Simulation summary

At the r²SCAN level, monoclinic Cd₂Na₃SbO₆ [No. 12] (at 300 K) shows a median mean free path of heat-carrying phonons of 41 nm, a median phonon group velocity (heat-carrying modes) of 3.1 km/s and a median τ of heat-carrying phonons of 12 ps.

At the SevenNet-l3i5 (machine-learned potential) level, tetragonal ZnPt₂TiLa [No. 119] shows a volume per atom of 20 Å3/atom.

At the r²SCAN level, cubic calcium oxide (CaO) [No. 221] shows a reciprocal of the direction-averaged inverse hole effective mass of 0.741 m_0.

According to BEEF-vdW, orthorhombic Bi₂AlGa [No. 25] (+1.5% biaxial strain in the (001) plane) has a half-trace of the in-plane stress tensor (compression negative) of 0.782 GPa.